- Hf7ZrO16 (space group I-4m2), (101) surface, ending in 2 O over 2 O and Hf3Zr, from the bulk band edges: DFT-r2SCAN surface electron affinity 2.46 eV